Calculated properties

[PBEsol] CdTa₄C₂P [Amm2] (remark: doubtful: it relaxed to a cell whose proportions differ from the given one's by over 8%): volume of the unit cell (Z = 2) = 229.1 Å³, volume per atom = 14.32 Å³
[PET-OMat-S (machine-learned potential)] hcp gold: volume of the conventional unit cell = 35.95 Å³, number of atoms in the cell = 2